r²SCAN predicts that Hf6ZnGa2 (P-62m) has an energy above hull (E_hull) of 56 meV/atom, a cohesive energy per atom of 5.36 eV atom⁻¹, a D(E_F) of 0.77 per eV per atom, a bare linear specific-heat coefficient γ_b of 16.29 mJ/(mol K²), a density of 11.96 g cm⁻³ and a formation energy with SOC of -0.324 eV atom⁻¹.